Simulation summary

* orthorhombic PrMgRh [Pnma, #62]: r²SCAN+rVV10 unit-cell volume (Z = 4) 262.4 Å³
* Ge3Si5 [Cmm2]: GFN1-xTB (tight binding) unit-cell volume 365.1 Å³, number of atoms in the cell 16
* CaNiPb [P4/nmm]: DFT-HSE06 unit-cell volume 142.2 Å³, number of atoms in the cell 6
* Hf4RhZn [P4/mmm]: MACE-MPA-0 (machine-learned potential) unit-cell volume 115.4 Å³, number of atoms in the cell 6
* orthorhombic Mo₂SnP [Pmn2₁, #31]: DFT-r2SCAN unit-cell volume (8 atoms) 135.5 Å³
* tetragonal InGa₆Sb₇ [I4̄m2, #119]: PET-MAD-S 1.6 (machine-learned potential) unit-cell volume (Z = 2) 833.1 Å³
* tetragonal InAl₄N₂P₃ [I4̄m2, #119]: DFT-r2SCAN unit-cell volume 330.7 Å³, number of atoms in the cell 20, volume per atom 16.54 Å³
* tetragonal Bi₂ScAlO₆ [P4/mmm, #123]: MACE-MPA-0 (machine-learned potential) unit-cell volume 122.8 Å³, number of atoms in the cell 10, volume per atom 12.28 Å³
* orthorhombic V₂RuSi₆ [Cccm, #66]: DFT-r2SCAN unit-cell volume 448.6 Å³, number of atoms in the cell 36, volume per atom 12.46 Å³
* Hf4InSn [Cmmm]: DFT-PBEsol unit-cell volume 253.9 Å³, number of atoms in the cell 12
* monoclinic Bi₅SbSeTe₈ [Cm, #8]: PBE+D3(BJ) unit-cell volume 981.7 Å³, number of formula units Z 2, volume per atom 32.72 Å³
* hexagonal SrAuP [P6̄m2, #187]: DFT (LDA) unit-cell volume 65.63 Å³, number of atoms in the cell 3
* orthorhombic MnPoO₃ [Pnma, #62]: r²SCAN+U unit-cell volume 262.4 Å³, number of formula units Z 4
* monoclinic Rb₂ThAu₂Te₄ [C2/m, #12]: DFT-PBEsol unit-cell volume 620.6 Å³, number of atoms in the cell 18, volume per atom 34.48 Å³
* tetragonal Ta₅RhIr₄ [P4/mmm, #123]: DFT-r2SCAN unit-cell volume (Z = 1) 157.9 Å³
* tetragonal Ga₂Mg₅Bi [I4/mmm, #139]: DFT-PBEsol unit-cell volume 343.2 Å³, number of formula units Z 2
* tetragonal Ru₃ZnSiGe [I4/mmm, #139]: DFT-r2SCAN unit-cell volume (24 atoms) 314.8 Å³
* cubic NiCuSi [F4̄3m, #216]: DFT-PBEsol unit-cell volume (12 atoms) 154.9 Å³, volume per atom 12.91 Å³
* orthorhombic AlB₃P₄ [Pmm2, #25]: GFN1-xTB (tight binding) unit-cell volume (Z = 1) 150.4 Å³, volume per atom 18.80 Å³
* tetragonal Cu₂CdTiS₄ [I4̄2m, #121]: DFT (LDA) unit-cell volume (Z = 2) 302.4 Å³, volume per atom 18.90 Å³
* orthorhombic PbCdSn₂Te₄ [Pmmm, #47]: DFT-HSE06 unit-cell volume (Z = 1) 252.9 Å³
* LiAsF6 [R-3]: DFT (LDA) unit-cell volume (hexagonal axes, 24 atoms) 241.6 Å³, volume per atom 10.07 Å³
* monoclinic K₃Cu₈Se₆ [C2/m, #12]: DFT-PBE unit-cell volume 712.0 Å³, number of atoms in the cell 34
* cubic caesium arsenide [Fm3̄m, #225]: DFT-r2SCAN unit-cell volume 692.8 Å³, number of atoms in the cell 16